Calculated properties

SrMgAu2In in I-4m2 was studied in DFT-r2SCAN, where its ratio of absorption cross-section to particle volume for a small sphere suspended in water at wavelengths of 400 to 700 nm equals 30 μm²/μm³ and its ratio of absorption cross-section to particle volume for a small sphere suspended in water at wavelengths of 700 to 1350 nm equals 4.3 μm²/μm³.
Within DFT-r2SCAN, Rh2TiAl in Fm-3m is found to have a ratio of absorption cross-section to particle volume for a small sphere suspended in water at wavelengths of 400 to 700 nm of 7.5 μm²/μm³ and a ratio of absorption cross-section to particle volume for a small sphere suspended in water at wavelengths of 700 to 1350 nm of 6.2 μm²/μm³.
Within DFT-r2SCAN, Ba4CdIn in P4/mmm is found to have a ratio of absorption cross-section to particle volume for a small sphere suspended in water at wavelengths of 400 to 700 nm of 39 μm²/μm³ and a ratio of absorption cross-section to particle volume for a small sphere suspended in water at wavelengths of 700 to 1350 nm of 8.6 μm²/μm³.
Within r²SCAN+rVV10, ZnScTe in R-3m is found to have a ratio of absorption cross-section to particle volume for a small sphere suspended in water at wavelengths of 400 to 700 nm of 11 μm²/μm³ and a ratio of absorption cross-section to particle volume for a small sphere suspended in water at wavelengths of 700 to 1350 nm of 5.1 μm²/μm³.
Mg2PdSn2 in I41/amd was studied in DFT-r2SCAN, where its ratio of absorption cross-section to particle volume for a small sphere suspended in water at wavelengths of 400 to 700 nm equals 9.3 μm²/μm³ and its ratio of absorption cross-section to particle volume for a small sphere suspended in water at wavelengths of 700 to 1350 nm equals 4.5 μm²/μm³.
Hf4GePN2 in P-6m2 was studied in DFT-r2SCAN, where its ratio of absorption cross-section to particle volume for a small sphere suspended in water at wavelengths of 400 to 700 nm equals 14 μm²/μm³ and its ratio of absorption cross-section to particle volume for a small sphere suspended in water at wavelengths of 700 to 1350 nm equals 4.8 μm²/μm³.
Within DFT-r2SCAN, YRuRhSi2 in I-4m2 is found to have a ratio of absorption cross-section to particle volume for a small sphere suspended in water at wavelengths of 400 to 700 nm of 19 μm²/μm³ and a ratio of absorption cross-section to particle volume for a small sphere suspended in water at wavelengths of 700 to 1350 nm of 6.5 μm²/μm³.
Within DFT-r2SCAN, YbMo6S8 in R-3 is found to have a ratio of absorption cross-section to particle volume for a small sphere suspended in water at wavelengths of 400 to 700 nm of 8.0 μm²/μm³ and a ratio of absorption cross-section to particle volume for a small sphere suspended in water at wavelengths of 700 to 1350 nm of 1.5 μm²/μm³.